First-principles data

compound	symmetry	functional	vibrational entropy (50 K) [J/(mol K)]	vibrational entropy (100 K) [J/(mol K)]	vibrational entropy (200 K) [J/(mol K)]	vibrational entropy (298 K) [J/(mol K)]	vibrational entropy (600 K) [J/(mol K)]	vibrational entropy (1000 K) [J/(mol K)]	observed
cadmium osmate (Cd2Os2O7)	Fd-3m	r2SCAN	22	73	169	249	416	549	-
Y5Gd11O24	C2	r2SCAN	60	224	584	888	1516	2008	-
BiSnBa2As	P2_1/m	r2SCAN+rVV10	60.5	124.0	203.0	251.0	337.5	401.0	-
CoAl2Cr3S8	R3m	r2SCAN	14	70	207	321	546	720	-
PtTl2Br2Cl4	I4/mmm	r2SCAN+rVV10	99.9	195.3	324.0	406.8	559.8	673.2	-
KAs4O6N3	P6/mmm	r2SCAN	45	122	246	342	545	710	-
trititanium pentoxide (Ti3O5)	C2/m	r2SCAN+U	4.8	24.8	82.4	135.2	254.4	351.2	standard entropy 30.9 cal/(mol K) (298 K)
TaAg3Ca2O6	C2/m	r2SCAN	44	109	222	312	498	646	-
Nb2CoS6	P-1	r2SCAN+rVV10	17.1	58.5	151.2	224.1	369.9	482.4	-
calcite-type chromium borate (CrBO3)	-	r2SCAN+U	1.0	6.5	29.5	54.5	117.5	174.0	-
AgHfSi2O7	C2	r2SCAN	21	59	139	206	359	488	-
Cs3GeF7	P4/mbm	r2SCAN	76	165	294	384	561	698	-
ZnHgSeS	R3m	r2SCAN+rVV10	35.6	71.6	126.0	162.4	230.0	280.4	-
Mn2O3F	Amm2	r2SCAN+U	3.0	17.4	58.8	97.8	186.6	259.2	-
CrInSr3O6	R-3c	r2SCAN+U	14	60	163	245	418	554	-
InLa3O6	Cmc2_1	r2SCAN	21	72	172	250	409	533	-